formula, space group, system, functional, result
TeO₂(101) (P4₁2₁2) on a ZnTe(110) (F4̄3m) substrate, -, -, r2SCAN+rVV10 with HSE06 band edges, valence band discontinuity ΔEv (positive if higher in TeO₂) -2.42 eV; conduction band discontinuity ΔEc (positive if higher in TeO₂) -0.33 eV
NdLiP₄N₈, Pnma, at 300 K, r2SCAN meta-GGA, 50% quantile of the κL-weighted phonon frequency distribution 72 cm-1; 90% quantile of the κL-weighted phonon frequency distribution 277 cm-1
CrMoSi₄, C2/m, -, r2SCAN meta-GGA, plasma energy ħω_p 1.69 eV; √⟨v_F²⟩ 4.45 ×10⁵ m/s; ρ0λ product 78.8 ×10⁻¹⁶ Ω m²; lowest Drude plasma frequency 1.52 eV; max. plasma freq. 1.98 eV; ρ0λ along the best axis 72.1 ×10⁻¹⁶ Ω m²
bixbyite In2O3, Ia-3, Hf on In's site next to Zn on In's site, PBE0, "pairing energy (Hf_In⁺ + Zn_In⁰ → (Hf_In-Zn_In)⁺, isolated defects minus complex) 0.14 eV; pairing energy (Hf_In⁺ + Zn_In⁻ → (Hf_In-Zn_In)⁰, isolated defects minus complex) 0.48 eV"